Simulation summary

[r²SCAN] Sn4PtIr3Sr2 in P-4m2, no. 115: volume = 22.5 Å3/atom
[PBE0] Hg3ZnSe2Te2 in Amm2: volume = 30.5 Å3/atom
[r2SCAN+rVV10] In2CdTe2Se2 in P1, no. 1: tellurium 5s band centre (filled states only, valence band top at zero) = -10.58 eV, Te 5p orbital occupancy per atom = 4.5, tellurium 5p band centre (filled states only, valence band top at zero) = -1.94 eV, Se 4p orbital occupancy per atom = 4.7, selenium 4p band centre (filled states only, valence band top at zero) = -2.35 eV
[r2SCAN+rVV10] P63/mmc Hf(0001) on P63/mmc MoSe2(0001) (remark: this method failed a lab check: work of separation): work of separation = 2.26 J m⁻²
[r2SCAN+rVV10 with HSE06 band edges] CsHoZnTe3 in Cmcm, Mn on Zn's site, in the growth that favours it most: E_f(q = -1, EF = E_VBM) = 1.87 eV
[r²SCAN] MnRb2H6 in Fm-3m, no. 225: volume = 17.2 Å3/atom
[r2SCAN+U+rVV10] Co(H2PO4)2·2H2O in P21/c, no. 14: closest H–O contact distance = 0.99 angstrom, closest P–O contact distance = 1.51 angstrom, closest Co–O contact distance = 2.10 angstrom
[r²SCAN] CrTlP2S7 in C2, no. 5: Vzz at the Tl nucleus = 8.71 ×10²¹ V/m², asymmetry parameter of the electric field gradient at Tl = 0.78, Vzz at the Cr nucleus = -0.76 ×10²¹ V/m², asymmetry parameter of the electric field gradient at Cr = 0.07, Cr NQCC (absolute value) = 2.77 MHz, max. NQR freq. (Cr) = 1.38 MHz